formula, symmetry, theory, average vibrational frequency calculated with the HSE06 hybrid functional [1/cm], zero-point vibrational energy calculated with HSE06 [meV per atom], "phonon ω_min over cell-doubling q (HSE06, < 0 if imaginary) [1/cm]", highest phonon wavenumber from the HSE06 hybrid functional [1/cm]
B2 Ca1 O6 Ti1, R-3, harmonic phonons in HSE06 (as a correction to r2SCAN's), 535, 99.6, 92, 1418